Simulation summary

Crystal & Space group & Theory & Offset of the lowest direct gap above the band gap computed with DD-r²SCANH [eV] \\
\hline
defect chalcopyrite ZnGa2Se4 & - & DD-r2SCANH with spin-orbit coupling & 0.00 \\
Ga2GeO5 & #58 & DD-r2SCANH with spin-orbit coupling & 0.00 \\
TlCuSe4 & #19 & DD-r2SCANH with spin-orbit coupling & 0.00 \\
Ba3MgSb2O9 & P63/mmc & DD-r2SCANH with spin-orbit coupling & 0.00 \\